Computed values

rhombohedral Pu3BiTl3Se8 [R-3m] was studied in r²SCAN+rVV10, where its ⟨q_Bader⟩(Tl) equals 0.58 e, its ⟨q_Bader⟩(Bi) equals 1.15 e, its ⟨q_Bader⟩(Pu) equals 1.76 e and its ⟨q_Bader⟩(Se) equals -1.02 e.